First-principles data

| formula | symmetry | method | volume of the conventional unit cell [Å³] | number of atoms in the cell | volume per atom [Å³] |
|---|---|---|---|---|---|
| K7Li8Sb3 | #164 | r2SCAN | 699.3 | 18 | 38.85 |